Calculated properties

Task: estimate the DFT-r2SCAN result for Ge₄Na₂₂S₉ [P1].
Answer: unit-cell volume 889.4 Å³ and number of formula units Z 1

Task: estimate the r2SCAN+rVV10 result for B₂O₂S [R32].
Answer: conventional cell volume (hexagonal axes, Z = 9) 757.8 Å³

Q: What does DFT-r2SCAN give for Al₄As₈Ga₃In [C2]?
A: The unit-cell volume is 751.5 Å³, the number of formula units Z is 2 and the volume per atom is 23.48 Å³.

Task: estimate the PET-OMat-S (machine-learned potential) result for CuBiSe2 [R3m].
Answer: unit cell volume (hexagonal axes, 12 atoms) 330.2 Å³

Task: estimate the DFT-r2SCAN result for LaAlWO6 [P-31c].
Answer: cell volume 230.4 Å³ and number of atoms in the cell 18

Q: What does r2SCAN+rVV10 give for Bi₂NaO₈Ti₂Tl [P2₁]?
A: The volume of the unit cell (28 atoms) is 394.8 Å³ and the volume per atom is 14.10 Å³.

Task: estimate the DFT-HSE06 result for CoNi₃Si₈ [Cmmm].
Answer: unit-cell volume 304.2 Å³ and number of atoms in the cell 24

Q: What does r2SCAN+rVV10 give for Al₂Co₂S₅ [I4̄]?
A: The cell volume V (Z = 16) is 2504 Å³.

Q: What does r2SCAN+D3(BJ) give for ZnIn2Se4 [P3m1]?
A: The cell volume V (Z = 1) is 182.4 Å³.

Q: What does DFT-PBEsol give for La4NiBi2 [I-42d]?
A: The conventional cell volume (28 atoms) is 846.7 Å³.

Task: estimate the r2SCAN+D3(BJ)-ATM result for Al₂BaSe₂Te₂ [Cccm].
Answer: unit cell volume 904.5 Å³ and number of formula units Z 4

Q: What does r2SCAN+U give for Sr3NiFe2O9 [P-3m1]?
A: The conventional cell volume (15 atoms) is 168.6 Å³.